Computed values

HSE06 with spin–orbit coupling run on MgHgCd2Se4 in I-42m, #121 finished: a-axis electrical conductivity per relaxation time σ/τ of the undoped material at 900 K = 0.00050 ×10¹⁸ per Ω m s, intrinsic electrical conductivity in the c direction divided by the relaxation time at 900 K = 0.00049 ×10¹⁸ per Ω m s
r2SCAN with spin–orbit coupling run on Ba5Cd2Sb4O2 in C2/m (remark: The undoped crystal's own electrons and holes change the coefficient by 10 μV/K or more up to 10¹⁸ per cm³ at 300 K, up to 10²⁰ at 600 K and up to 10²⁰ at 900 K, and the second set's often at heavier doping and lower temperature too. Those values, of which some even have their sign reversed, hang on the gap, and on giving electrons and holes the same relaxation time. r2SCAN usually makes a gap too narrow. HSE06 gives these bands a gap of 0.37 eV) finished: intrinsic σ/τ along the most conductive axis at 300 K = 0.33 ×10¹⁸ per Ω m s, intrinsic σ/τ along the most conductive axis at 600 K = 3.4 ×10¹⁸ per Ω m s, intrinsic σ/τ along the most conductive axis at 900 K = 9.1 ×10¹⁸ per Ω m s, σ_2/τ (undoped, 300 K) = 0.040 ×10¹⁸ per Ω m s, σ_2/τ (undoped, 600 K) = 0.41 ×10¹⁸ per Ω m s, σ_2/τ (undoped, 900 K) = 1.2 ×10¹⁸ per Ω m s
HSE06 with spin–orbit coupling run on Sr2SnBiP in P2_1/m, #11 finished: intrinsic σ/τ along the most conductive axis at 300 K = 0.0011 ×10¹⁸ per Ω m s, intrinsic σ/τ along the most conductive axis at 600 K = 0.16 ×10¹⁸ per Ω m s, intrinsic σ/τ along the most conductive axis at 900 K = 1.1 ×10¹⁸ per Ω m s, σ_2/τ (undoped, 300 K) = 0.00041 ×10¹⁸ per Ω m s, σ_2/τ (undoped, 600 K) = 0.061 ×10¹⁸ per Ω m s, σ_2/τ (undoped, 900 K) = 0.41 ×10¹⁸ per Ω m s
r2SCAN with spin–orbit coupling run on Ca2Ir2Si in C2/c, #15 (remark: The undoped crystal's own electrons and holes change the coefficient by 10 μV/K or more up to 10²¹ per cm³ at 300 K, up to 10²¹ at 600 K and up to 10²¹ at 900 K, and the second set's often at heavier doping and lower temperature too. Those values, of which some even have their sign reversed, hang on the overlap, and on giving electrons and holes the same relaxation time. HSE06 gives these bands no gap) finished: intrinsic conductivity per unit relaxation time (σ/τ) at T = 300 K = 100 ×10¹⁸ per Ω m s, intrinsic conductivity per unit relaxation time (σ/τ) at T = 600 K = 100 ×10¹⁸ per Ω m s, intrinsic conductivity per unit relaxation time (σ/τ) at T = 900 K = 100 ×10¹⁸ per Ω m s
r2SCAN with spin–orbit coupling run on Ba2CaSnSe4 in P2/m, #10 finished: intrinsic conductivity per unit relaxation time (σ/τ) at T = 900 K = 0.00023 ×10¹⁸ per Ω m s
HSE06 with spin–orbit coupling run on YAgSn2Se4 in P2/m, #10 finished: intrinsic σ/τ along the most conductive axis at 600 K = 0.0021 ×10¹⁸ per Ω m s, intrinsic σ/τ along the most conductive axis at 900 K = 0.082 ×10¹⁸ per Ω m s, σ_2/τ (undoped, 600 K) = 0.0013 ×10¹⁸ per Ω m s, σ_2/τ (undoped, 900 K) = 0.055 ×10¹⁸ per Ω m s, undoped electrical conductivity normalised by relaxation time τ (third principal axis, 600 K) = 0.00049 ×10¹⁸ per Ω m s, undoped electrical conductivity normalised by relaxation time τ (third principal axis, 900 K) = 0.021 ×10¹⁸ per Ω m s
r2SCAN with spin–orbit coupling run on Ca6GaN5 in P6_3/mcm, #193 (remark: The undoped crystal's own electrons and holes change the coefficient by 10 μV/K or more up to 10¹⁹ per cm³ at 900 K, and the second set's often at heavier doping and lower temperature too. Those values, of which some even have their sign reversed, hang on the gap, and on giving electrons and holes the same relaxation time. r2SCAN usually makes a gap too narrow) finished: a-axis electrical conductivity per relaxation time σ/τ of the undoped material at 600 K = 0.00032 ×10¹⁸ per Ω m s, a-axis electrical conductivity per relaxation time σ/τ of the undoped material at 900 K = 0.019 ×10¹⁸ per Ω m s, intrinsic electrical conductivity in the c direction divided by the relaxation time at 600 K = 0.00040 ×10¹⁸ per Ω m s, intrinsic electrical conductivity in the c direction divided by the relaxation time at 900 K = 0.025 ×10¹⁸ per Ω m s
HSE06 with spin–orbit coupling run on tetragonal TlS in I4/mcm finished: intrinsic conductivity per unit relaxation time (σ/τ) at T = 600 K = 0.00024 ×10¹⁸ per Ω m s, intrinsic conductivity per unit relaxation time (σ/τ) at T = 900 K = 0.013 ×10¹⁸ per Ω m s
r2SCAN with spin–orbit coupling run on BaAgAuGeSe4 in C2, #5 (remark: The undoped crystal's own electrons and holes change the coefficient by 10 μV/K or more up to 10¹⁸ per cm³ at 600 K and up to 10¹⁹ at 900 K, and the second set's often at heavier doping and lower temperature too. Those values hang on the gap, and on giving electrons and holes the same relaxation time. r2SCAN usually makes a gap too narrow. HSE06 gives these bands a gap of 0.81 eV) finished: undoped electrical conductivity normalised by relaxation time τ (third principal axis, 300 K) = 0.00050 ×10¹⁸ per Ω m s, undoped electrical conductivity normalised by relaxation time τ (third principal axis, 600 K) = 0.060 ×10¹⁸ per Ω m s, undoped electrical conductivity normalised by relaxation time τ (third principal axis, 900 K) = 0.38 ×10¹⁸ per Ω m s
HSE06 with spin–orbit coupling run on AuF in P21/m finished: undoped electrical conductivity normalised by relaxation time τ (third principal axis, 300 K) = 0.011 ×10¹⁸ per Ω m s, undoped electrical conductivity normalised by relaxation time τ (third principal axis, 600 K) = 0.24 ×10¹⁸ per Ω m s, undoped electrical conductivity normalised by relaxation time τ (third principal axis, 900 K) = 0.74 ×10¹⁸ per Ω m s
HSE06 with spin–orbit coupling run on tetragonal CsAuCl3 perovskite in I4/mmm, #139 finished: a-axis electrical conductivity per relaxation time σ/τ of the undoped material at 600 K = 0.0033 ×10¹⁸ per Ω m s, a-axis electrical conductivity per relaxation time σ/τ of the undoped material at 900 K = 0.11 ×10¹⁸ per Ω m s, intrinsic electrical conductivity in the c direction divided by the relaxation time at 600 K = 0.00027 ×10¹⁸ per Ω m s, intrinsic electrical conductivity in the c direction divided by the relaxation time at 900 K = 0.0088 ×10¹⁸ per Ω m s
r2SCAN with spin–orbit coupling run on GaAlTe3 in Cc, #9 (remark: The undoped crystal's own electrons and holes change the coefficient by 10 μV/K or more up to 10¹⁸ per cm³ at 900 K, and the second set's often at heavier doping and lower temperature too. Those values hang on the gap, and on giving electrons and holes the same relaxation time. r2SCAN usually makes a gap too narrow. HSE06 gives these bands a gap of 1.23 eV) finished: intrinsic σ/τ along the most conductive axis at 600 K = 0.0017 ×10¹⁸ per Ω m s, intrinsic σ/τ along the most conductive axis at 900 K = 0.051 ×10¹⁸ per Ω m s, σ_2/τ (undoped, 600 K) = 0.00087 ×10¹⁸ per Ω m s, σ_2/τ (undoped, 900 K) = 0.027 ×10¹⁸ per Ω m s, undoped electrical conductivity normalised by relaxation time τ (third principal axis, 600 K) = 0.00071 ×10¹⁸ per Ω m s, undoped electrical conductivity normalised by relaxation time τ (third principal axis, 900 K) = 0.021 ×10¹⁸ per Ω m s
HSE06 with spin–orbit coupling run on ZnInF3 in Cmcm, #63 finished: a-axis electrical conductivity per relaxation time σ/τ of the undoped material at 600 K = 0.33 ×10¹⁸ per Ω m s, a-axis electrical conductivity per relaxation time σ/τ of the undoped material at 900 K = 4.6 ×10¹⁸ per Ω m s, ratio of b-axis electrical conductivity to relaxation time at 600 K without doping = 0.0014 ×10¹⁸ per Ω m s, ratio of b-axis electrical conductivity to relaxation time at 900 K without doping = 0.015 ×10¹⁸ per Ω m s, intrinsic electrical conductivity in the c direction divided by the relaxation time at 600 K = 0.0036 ×10¹⁸ per Ω m s, intrinsic electrical conductivity in the c direction divided by the relaxation time at 900 K = 0.045 ×10¹⁸ per Ω m s
r2SCAN with spin–orbit coupling run on arsenic(III) selenide in P-1, #2 finished: intrinsic σ/τ along the most conductive axis at 900 K = 0.0018 ×10¹⁸ per Ω m s, σ_2/τ (undoped, 900 K) = 0.0011 ×10¹⁸ per Ω m s, undoped electrical conductivity normalised by relaxation time τ (third principal axis, 900 K) = 0.00066 ×10¹⁸ per Ω m s
r2SCAN with spin–orbit coupling run on Cu2HgSnTe2S2 in C2, #5 (remark: The undoped crystal's own electrons and holes change the coefficient by 10 μV/K or more up to 10¹⁹ per cm³ at 300 K, up to 10²⁰ at 600 K and up to 10²⁰ at 900 K, and the second set's often at heavier doping and lower temperature too. Those values, of which some even have their sign reversed, hang on the gap, and on giving electrons and holes the same relaxation time. r2SCAN usually makes a gap too narrow. HSE06 gives these bands a gap of 0.51 eV) finished: intrinsic conductivity per unit relaxation time (σ/τ) at T = 300 K = 0.40 ×10¹⁸ per Ω m s, intrinsic conductivity per unit relaxation time (σ/τ) at T = 600 K = 1.6 ×10¹⁸ per Ω m s, intrinsic conductivity per unit relaxation time (σ/τ) at T = 900 K = 4.0 ×10¹⁸ per Ω m s
r2SCAN with spin–orbit coupling run on ScNbIr2Sb2 in Pmn2_1, #31 (remark: The undoped crystal's own electrons and holes change the coefficient by 10 μV/K or more up to 10¹⁸ per cm³ at 600 K and up to 10¹⁹ at 900 K, and the second set's often at heavier doping and lower temperature too. Those values, of which some even have their sign reversed, hang on the gap, and on giving electrons and holes the same relaxation time. HSE06 gives these bands a gap of 0.94 eV) finished: a-axis electrical conductivity per relaxation time σ/τ of the undoped material at 300 K = 8.7e-05 ×10¹⁸ per Ω m s, a-axis electrical conductivity per relaxation time σ/τ of the undoped material at 600 K = 0.046 ×10¹⁸ per Ω m s, a-axis electrical conductivity per relaxation time σ/τ of the undoped material at 900 K = 0.46 ×10¹⁸ per Ω m s, ratio of b-axis electrical conductivity to relaxation time at 300 K without doping = 1.8e-05 ×10¹⁸ per Ω m s, ratio of b-axis electrical conductivity to relaxation time at 600 K without doping = 0.0087 ×10¹⁸ per Ω m s, ratio of b-axis electrical conductivity to relaxation time at 900 K without doping = 0.080 ×10¹⁸ per Ω m s
r2SCAN with spin–orbit coupling run on SrGaAlTe4 in P4/nbm, #125 (remark: The undoped crystal's own electrons and holes change the coefficient by 10 μV/K or more up to 10¹⁸ per cm³ at 900 K, and the second set's often at heavier doping and lower temperature too. Those values hang on the gap, and on giving electrons and holes the same relaxation time. r2SCAN usually makes a gap too narrow. HSE06 gives these bands a gap of 1.33 eV) finished: intrinsic conductivity per unit relaxation time (σ/τ) at T = 600 K = 0.00021 ×10¹⁸ per Ω m s, intrinsic conductivity per unit relaxation time (σ/τ) at T = 900 K = 0.011 ×10¹⁸ per Ω m s
r2SCAN with spin–orbit coupling run on Mg2Rh5BeB2 in P4/mbm, #127 (remark: The undoped crystal's own electrons and holes change the coefficient by 10 μV/K or more up to 10²¹ per cm³ at 300 K, up to 10²¹ at 600 K and up to 10²¹ at 900 K, and the second set's often at heavier doping and lower temperature too. Those values hang on the overlap, and on giving electrons and holes the same relaxation time. r2SCAN can close a real gap) finished: a-axis electrical conductivity per relaxation time σ/τ of the undoped material at 300 K = 210 ×10¹⁸ per Ω m s, a-axis electrical conductivity per relaxation time σ/τ of the undoped material at 600 K = 210 ×10¹⁸ per Ω m s, a-axis electrical conductivity per relaxation time σ/τ of the undoped material at 900 K = 210 ×10¹⁸ per Ω m s, intrinsic electrical conductivity in the c direction divided by the relaxation time at 300 K = 940 ×10¹⁸ per Ω m s, intrinsic electrical conductivity in the c direction divided by the relaxation time at 600 K = 940 ×10¹⁸ per Ω m s, intrinsic electrical conductivity in the c direction divided by the relaxation time at 900 K = 920 ×10¹⁸ per Ω m s
r2SCAN with spin–orbit coupling run on NiP2Se6 in C2, #5 (remark: The undoped crystal's own electrons and holes change the coefficient by 10 μV/K or more up to 10¹⁸ per cm³ at 300 K, up to 10²⁰ at 600 K and up to 10²¹ at 900 K, and the second set's often at heavier doping and lower temperature too. Those values, of which some even have their sign reversed, hang on the gap, and on giving electrons and holes the same relaxation time. r2SCAN usually makes a gap too narrow. HSE06 gives these bands a gap of 0.56 eV) finished: undoped electrical conductivity normalised by relaxation time τ (third principal axis, 300 K) = 0.025 ×10¹⁸ per Ω m s, undoped electrical conductivity normalised by relaxation time τ (third principal axis, 600 K) = 0.66 ×10¹⁸ per Ω m s, undoped electrical conductivity normalised by relaxation time τ (third principal axis, 900 K) = 2.6 ×10¹⁸ per Ω m s
HSE06 with spin–orbit coupling run on YWC2 in Pnma, #62 finished: intrinsic conductivity per unit relaxation time (σ/τ) at T = 300 K = 210 ×10¹⁸ per Ω m s, intrinsic conductivity per unit relaxation time (σ/τ) at T = 600 K = 210 ×10¹⁸ per Ω m s, intrinsic conductivity per unit relaxation time (σ/τ) at T = 900 K = 210 ×10¹⁸ per Ω m s
r2SCAN with spin–orbit coupling run on Cu2HgSiTe3Se in Cm, #8 (remark: The undoped crystal's own electrons and holes change the coefficient by 10 μV/K or more up to 10¹⁸ per cm³ at 300 K, up to 10¹⁹ at 600 K and up to 10²⁰ at 900 K, and the second set's often at heavier doping and lower temperature too. Those values, of which some even have their sign reversed, hang on the gap, and on giving electrons and holes the same relaxation time. r2SCAN usually makes a gap too narrow. HSE06 gives these bands a gap of 0.59 eV) finished: intrinsic conductivity per unit relaxation time (σ/τ) at T = 300 K = 0.21 ×10¹⁸ per Ω m s, intrinsic conductivity per unit relaxation time (σ/τ) at T = 600 K = 1.1 ×10¹⁸ per Ω m s, intrinsic conductivity per unit relaxation time (σ/τ) at T = 900 K = 2.7 ×10¹⁸ per Ω m s
HSE06 with spin–orbit coupling run on Rb3Au3Sb2 in R-3m, #166 finished: intrinsic conductivity per unit relaxation time (σ/τ) at T = 900 K = 0.0015 ×10¹⁸ per Ω m s
r2SCAN with spin–orbit coupling run on Ag2Se in P212121 (remark: The undoped crystal's own electrons and holes change the coefficient by 10 μV/K or more up to 10²⁰ per cm³ at 300 K, up to 10²⁰ at 600 K and up to 10²¹ at 900 K, and the second set's often at heavier doping and lower temperature too. Those values, of which some even have their sign reversed, hang on the overlap, and on giving electrons and holes the same relaxation time. r2SCAN can close a real gap. HSE06 gives these bands no gap) finished: intrinsic conductivity per unit relaxation time (σ/τ) at T = 300 K = 3.0 ×10¹⁸ per Ω m s, intrinsic conductivity per unit relaxation time (σ/τ) at T = 600 K = 5.4 ×10¹⁸ per Ω m s, intrinsic conductivity per unit relaxation time (σ/τ) at T = 900 K = 8.3 ×10¹⁸ per Ω m s
r2SCAN with spin–orbit coupling run on InSeS in P2_1/c, #14 finished: intrinsic conductivity per unit relaxation time (σ/τ) at T = 900 K = 0.00055 ×10¹⁸ per Ω m s